First-principles data

## NaSr3PbB3N6 (R-3m)
HSE06 results
remark: doubtful: the cell and its end members may not have kept one structure
alloy formation enthalpy from the Im-3m parent compounds NaSr4B3N6 and NaPb4B3N6: -8.082 meV/atom